DFT results

compound & space group & functional & result \\
\hline
AlAsGaSb & R3m, #160 & DFT (PBEsol) & unit cell volume (hexagonal axes) 307.9 Å³; number of formula units Z 3; volume per atom 25.66 Å³ \\
SSeSn$_4$Te$_2$ & C2/m, #12 & AM05 & volume of the conventional unit cell 456.4 Å³; number of formula units Z 2 \\
HfN$_2$Ti$_2$ & Immm, #71 & PET-MAD-S 1.6 (machine-learned potential) & conventional cell volume (10 atoms) 122.4 Å³; volume per atom 12.24 Å³ \\
BaNa$_2$O$_4$Si & I$\bar{4}$2m, #121 & r2SCAN meta-GGA & unit-cell volume 225.0 Å³; number of formula units Z 2 \\